At the diffusion Monte Carlo on cohesion (with LDA's fixed nodes) level, SiB2CS2 in #166 shows a cohesive energy by diffusion Monte Carlo of 5.46 eV per atom.